Tl2Y2PaS6 [C2/m] by r2SCAN+rVV10 -> electron occupation of the 6s subshell per thallium atom 1.9, VBM-referenced center of mass of the occupied Tl 6s partial DOS -5.54 eV, electron occupation of the 6p subshell per thallium atom 0.8, electron occupation of the 4d subshell per yttrium atom 1.7, electron occupation of the 6d subshell per protactinium atom 2.4, electron occupation of the 5f subshell per protactinium atom 1.8
Zn₆PdBa [P4/mmm] by r2SCAN -> electron occupation of the 5p subshell per barium atom 6.0, barium 5p band centre (filled states only, Fermi level at zero) -13.52 eV, electron occupation of the 4d subshell per palladium atom 9.7, palladium 4d band centre (filled states only, Fermi level at zero) -3.20 eV, electron occupation of the 3d subshell per zinc atom 10, zinc 3d band centre (filled states only, Fermi level at zero) -7.36 eV
TlRbGeO₃ [P1̄] by r2SCAN -> electron occupation of the 4p subshell per rubidium atom 5.9, VBM-referenced center of mass of the occupied Rb 4p partial DOS -9.77 eV, electron occupation of the 6s subshell per thallium atom 1.7, VBM-referenced center of mass of the occupied Tl 6s partial DOS -3.19 eV, electron occupation of the 6p subshell per thallium atom 0.7, VBM-referenced center of mass of the occupied Tl 6p partial DOS -2.01 eV
Ga₄Pt₃Sr₂Ge [P4̄m2] by r2SCAN -> electron occupation of the 4s subshell per germanium atom 1.4, germanium 4s band centre (filled states only, Fermi level at zero) -8.37 eV, electron occupation of the 4p subshell per germanium atom 2.9, germanium 4p band centre (filled states only, Fermi level at zero) -3.59 eV
Ir₄CoFe [Cmc2₁] by r2SCAN -> electron occupation of the 3d subshell per iron atom 6.5, iron 3d band centre (filled states only, Fermi level at zero) -3.42 eV, electron occupation of the 3d subshell per cobalt atom 7.7, cobalt 3d band centre (filled states only, Fermi level at zero) -2.54 eV, electron occupation of the 5d subshell per iridium atom 7.9, iridium 5d band centre (filled states only, Fermi level at zero) -3.78 eV
Ti₆NiN₃ [P2₁/m] by r2SCAN -> electron occupation of the 3d subshell per nickel atom 8.8, nickel 3d band centre (filled states only, Fermi level at zero) -2.37 eV, electron occupation of the 3d subshell per titanium atom 2.7, titanium 3d band centre (filled states only, Fermi level at zero) -2.28 eV, electron occupation of the 2p subshell per nitrogen atom 4.1, nitrogen 2p band centre (filled states only, Fermi level at zero) -5.35 eV
Bi₁₂YO₂₀ [I23] by r2SCAN -> electron occupation of the 2p subshell per oxygen atom 5.0, oxygen 2p band centre (filled states only, Fermi level at zero) -2.31 eV
Ni₃FeMo₆N₂ [P2₁] by r2SCAN -> electron occupation of the 2p subshell per nitrogen atom 4.0, nitrogen 2p band centre (filled states only, Fermi level at zero) -6.58 eV
Ti2InN [R-3m] by r2SCAN -> electron occupation of the 3d subshell per titanium atom 2.7, titanium 3d band centre (filled states only, Fermi level at zero) -2.52 eV, electron occupation of the 5s subshell per indium atom 1.1, indium 5s band centre (filled states only, Fermi level at zero) -6.11 eV, electron occupation of the 5p subshell per indium atom 2.3, indium 5p band centre (filled states only, Fermi level at zero) -3.40 eV
Al₃NiHf₃Ge₂ [P6̄2m] by r2SCAN -> electron occupation of the 4s subshell per germanium atom 1.2, germanium 4s band centre (filled states only, Fermi level at zero) -9.82 eV, electron occupation of the 4p subshell per germanium atom 3.0, germanium 4p band centre (filled states only, Fermi level at zero) -3.87 eV
La2Pd6Ge [C2/m] by r2SCAN -> electron occupation of the 4s subshell per germanium atom 1.4, germanium 4s band centre (filled states only, Fermi level at zero) -9.44 eV, electron occupation of the 4p subshell per germanium atom 2.7, germanium 4p band centre (filled states only, Fermi level at zero) -3.69 eV
Pt₄Fe₃Ti₂ [C2/m] by r2SCAN -> electron occupation of the 3d subshell per titanium atom 2.9, titanium 3d band centre (filled states only, Fermi level at zero) -2.44 eV, electron occupation of the 3d subshell per iron atom 6.6, iron 3d band centre (filled states only, Fermi level at zero) -3.05 eV, electron occupation of the 5d subshell per platinum atom 8.9, platinum 5d band centre (filled states only, Fermi level at zero) -4.04 eV